Computed values

In2LaNaI6 [R3] by DFT-r2SCAN → unit cell volume (hexagonal axes) 1365 Å³, number of atoms in the cell 30
fluorite-type platinum dialuminide by PW91 → volume of the conventional unit cell (12 atoms) 213.8 Å³, volume per atom 17.82 Å³
TaCoB2 [Cmcm] by DFT-r2SCAN → cell volume (16 atoms) 149.6 Å³, volume per atom 9.350 Å³
Pd3La7 [P6_3mc] by PET-OMat-S (machine-learned potential) → conventional cell volume (Z = 2) 622.2 Å³
K2Zn3AlF12 [R-3m] by DFT-r2SCAN → unit-cell volume (hexagonal axes) 777.6 Å³, number of formula units Z 3, volume per atom 14.40 Å³
RuFeK2O6 [R3m] by SevenNet-l3i5 (machine-learned potential) → unit-cell volume (hexagonal axes, 30 atoms) 439.4 Å³
SrPt2Au3 [P6/mmm] by DFT-HSE06 → unit cell volume (Z = 1) 122.0 Å³
BiLa4TeSe2 [P2/m] by r2SCAN+rVV10 → cell volume 251.7 Å³, number of formula units Z 1